* Ti6RhSb (Pm-3): GGA-PBE conventional cell volume 134.2 Å³, number of atoms in the cell 8
* GaAs: PET-MAD-S 1.6 (machine-learned potential) volume of the unit cell (Z = 4) 182.6 Å³, volume per atom 22.83 Å³